Simulation summary

lanthanum orthotellurate (No. 19) was studied in r2SCAN, where its C11 equals 193 GPa, its C12 equals 88.4 GPa, its C13 equals 96.0 GPa, its C22 equals 172 GPa, its C23 equals 74.7 GPa and its C33 equals 166 GPa.

vlodavetsite (Ca2Al(SO4)2ClF2·4H2O) was studied in HSE06, where its calculated bandgap energy equals 7.27 eV.

Within r²SCAN with spin–orbit coupling, holes in YAsTe (Pnma) (remark: The undoped crystal's own electrons and holes change the coefficient by 10 μV/K or more up to 10²¹ per cm³ at 300 K, up to 10²¹ at 600 K and up to 10²¹ at 900 K, and the second set's often at heavier doping and lower temperature too. Those values, of which some even have their sign reversed, hang on the overlap, and on giving electrons and holes the same relaxation time. r2SCAN can close a real gap. HSE06 gives these bands no gap) is found to have a thermopower at 900 K for a doping level of 1e+18 cm⁻³ of -39 μV K⁻¹, a thermopower at 900 K for a doping level of 1e+19 cm⁻³ of -39 μV K⁻¹, a thermopower at 900 K for a doping level of 1e+20 cm⁻³ of -36 μV K⁻¹ and a thermopower at 900 K for a doping level of 1e+21 cm⁻³ of -9 μV K⁻¹.

Zn2PdMg4 (No. 166) was studied in r2SCAN, where its worst-axis ρ0λ equals 15.5 ×10⁻¹⁶ Ω m².

Within r2SCAN, Ga5Au3Sc2 (No. 36) is found to have a DOS at EF with SOC of 0.26 per eV per atom.

Cl on O's site in Hf3TiO8 (I-42m) (site 8i at 0.22 0.22 0.41) was studied in HSE06, where its (+/0) defect level above the top of the valence band equals 4.41 eV and its (+/0) defect level below the bottom of the conduction band equals 0.75 eV.

Within r2SCAN, Zn4Sb2O9 (No. 165) is found to have a bulk modulus of 175 GPa.

Within r²SCAN+rVV10 with HSE06 band edges, Sn_Zr in SnZrF6 (No. 13) (remark: further charges may be stable) is found to have a PL band width W(300 K) for electron capture by the -1 state of 0.79 eV.

Within r²SCAN+rVV10 shifted to the HSE06 gap, C9H15NO3 (No. 4) is found to have a direct absorption edge (α = 1 μm⁻¹) of 5.97 eV, a calculated blueshift of the absorption onset from the bandgap of 0.04 eV, a direct absorption edge (α = 10 μm⁻¹) of 6.19 eV, a coefficient of direct absorption for 589 nm light of 0.00 per μm and an ideal PCE at 0.5 μm absorber thickness (direct transitions only) of 0.0 %.

Y3C (No. 71) was studied in r²SCAN+rVV10, where its worst-axis ρ0λ equals 64.7 ×10⁻¹⁶ Ω m².

Within PBEsol, Cu2ZnSiSSe3 (Cm) (+1.6% biaxial strain in the (001) plane) is found to have a lowest q = 0 optical phonon frequency ν_opt (minus sign if imaginary) of 63.77 cm^-1.

Within r2SCAN, Fe13Si3 (No. 221) is found to have a G-modulus of 46 GPa.

The (100) surface of La3CoBi (I4/mcm) (11.2 Å film) was studied in MACE-MPA-0 (machine-learned potential) (remark: doubtful), where its surface energy equals 0.68 J/m^2.

As2Te2S (No. 166) (scheme: MBD, parts: layers) was studied in HSE06+MBD (on r²SCAN+D4's structures), where its interlayer binding energy at the HSE06+MBD level equals 14.0 meV/Å^2.

Within r2SCAN, Fe2Mn (No. 139) is found to have a N_3d(EF) of Mn in states/(eV·Mn atom) of 0.30 and a N_3d(EF) of Fe in states/(eV·Fe atom) of 0.58.

the trigonal HfS2(0001)/tetragonal PtS(110) interface, coincidence cell 2 was studied in r²SCAN+rVV10, where its work per unit area to separate the interface into two free surfaces equals 0.440 J/m^2, its shortest nearest-neighbor distance across the interface equals 2.41 Å and its interfacial dipole equals -0.771 eV.

UCl4F (No. 87) was studied in r²SCAN+rVV10, where its number of 6d electrons per uranium atom in filled states equals 1.7, its centre of gravity of the occupied U 6d states with respect to the top of the valence band equals -3.24 eV, its number of 5f electrons per uranium atom in filled states equals 2.7, its centre of gravity of the occupied U 5f states with respect to the top of the valence band equals -1.13 eV, its number of 3p electrons per chlorine atom in filled states equals 5.1 and its centre of gravity of the occupied Cl 3p states with respect to the top of the valence band equals -1.98 eV.

VMnMg2O6 (No. 1) was studied in r²SCAN+U, where its C45 equals 2.9 GPa, its C46 equals 4.0 GPa and its C56 equals -10.0 GPa.

SnAl2Au6 (No. 12) was studied in r2SCAN, where its minimum gold–aluminum bond distance d_min equals 2.59 Å and its minimum gold–tin bond distance d_min equals 2.82 Å.

Within HSE06, InZn2PN4(110) surface (No. 31) (In-terminated, with N beneath, from the bulk band edges) is found to have an E_vac − E_CBM of 2.52 eV.

Zn2Au6Ca (No. 191) was studied in r2SCAN, where its volume per atom equals 21.1 A^3/atom.

Within r²SCAN+rVV10 shifted to the HSE06 gap, C12H14N2S6 (No. 2) is found to have a calculated blueshift of the absorption onset from the bandgap of 0.10 eV and a direct absorption edge (α = 10 μm⁻¹) of 1.86 eV.

Within r2SCAN, Al4Zn9Ba (No. 140) is found to have a hyperbolic bandwidth of 0.00 eV and a mean imaginary part of the interband dielectric function from 800 to 2500 nm of 85.

NaP4N7 (C2/c) was studied in r2SCAN, where its volume per atom equals 11.0 A^3/atom.

amorphous (Al2O3)0.351(CaO)0.473(SiO2)0.176 was studied in r²SCAN+rVV10 (remark: a learned potential made the glass), where its density equals 2.89 g/cm3.

Within r2SCAN, TaBa5N5 (No. 57) is found to have an electric field gradient Vzz at Ta of -14.0 ×10²¹ V/m², a η of the EFG at Ta of 0.71, a Ta quadrupolar coupling constant CQ (absolute value) of 1074 MHz and a highest nuclear quadrupole resonance frequency of tantalum of 218 MHz.

Within r²SCAN+rVV10, Pd2CoRb2S4 (No. 69) is found to have a hole effective mass along [100] of 10 mₑ and a hole mass parallel to the c-axis of 45 mₑ.

Within r2SCAN, sodium phosphate dibasic (No. 14) is found to have an electric field gradient Vzz at H of 2.01 ×10²¹ V/m², a η of the EFG at H of 0.19, a H quadrupolar coupling constant CQ (absolute value) of 0.139 MHz, a highest nuclear quadrupole resonance frequency of hydrogen of 0.110 MHz, an electric field gradient Vzz at P of 4.87 ×10²¹ V/m² and a η of the EFG at P of 0.51.

FeMgGe2 (No. 63) was studied in r2SCAN, where its largest local spin moment inside an integration sphere equals 1.60 μB.

CuNdSb2 (No. 129) was studied in r2SCAN (remark: 4f levels left out), where its calculated bandgap energy equals 0.00 eV.

Pb2CdB2O6 (No. 12) was studied in r2SCAN, where its volume per atom equals 12.9 A^3/atom.

WRb2Br6(20-1) surface (No. 12) (RbBr3-terminated, with W beneath) was studied in r²SCAN+U+rVV10, where its Br surface-atom displacement along the outward normal, referenced to the slab center equals 0.02 Å and its Rb surface-atom displacement along the outward normal, referenced to the slab center equals -0.24 Å.